| compound | space group | functional | result | lab value |
|---|---|---|---|---|
| monoclinic indium monoselenide | C2/m, #12 | vdW-DF3-opt2 | density 5.54 g/cm³; energy above competing phases 19 meV/atom | InSe (phase not stated): density 5.55 g/cm³ |
| monoclinic AgLiF₄ | P2₁/c, #14 | r²SCAN | density 4.27 g/cm³; energy above competing phases 8 meV/atom; cohesive energy 3.21 eV/atom | - |
| monoclinic TlAsO₂ | Cc, #9 | r2SCAN+rVV10 | density 6.95 g/cm³; cohesive energy 3.93 eV/atom | - |
| rhombohedral NbCuBa₂O₆ | R3̄m, #166 | r²SCAN | density 6.35 g/cm³; energy above competing phases 55 meV/atom; cohesive energy 5.67 eV/atom | - |
| tetragonal ZnHg₂Ir₃ | P4/mmm, #123 | r²SCAN | density 18.21 g/cm³; energy above competing phases 446 meV/atom; cohesive energy 3.59 eV/atom; states at Fermi level 0.72 per eV per atom | - |
| ZrNS | P-3m1 | r²SCAN | density 4.78 g/cm³; energy above competing phases 209 meV/atom; cohesive energy 5.97 eV/atom; states at Fermi level 0.03 per eV per atom | - |
| cubic V₄Cu₃LaO₁₂ | Im3̄, #204 | r²SCAN | density 6.07 g/cm³; energy above competing phases 60 meV/atom; cohesive energy 5.70 eV/atom; states at Fermi level 0.32 per eV per atom | - |
| monoclinic Mn₂KO₄ | C2/m, #12 | PBE | density 3.78 g/cm³; energy above competing phases 19 meV/atom; cohesive energy 4.76 eV/atom; states at Fermi level 0.50 per eV per atom | - |
| tetragonal InCdPt₂Rb | I4̄m2, #119 | r²SCAN | density 9.66 g/cm³; cohesive energy 3.44 eV/atom; states at Fermi level 0.38 per eV per atom | - |
| LaCl2 | I4/mmm | PBE | density 3.90 g/cm³; energy above competing phases 50 meV/atom; cohesive energy 4.50 eV/atom; states at Fermi level 0.33 per eV per atom | - |
| tetragonal VZr₄Si₃ | I4/mcm, #140 | PBE | density 5.87 g/cm³; energy above competing phases 68 meV/atom; cohesive energy 6.26 eV/atom; states at Fermi level 0.68 per eV per atom | - |
| hexagonal ZnCu₂Li₂Te₃ | P6₃mc, #186 | r²SCAN | density 5.73 g/cm³; energy above competing phases 35 meV/atom; cohesive energy 2.98 eV/atom | - |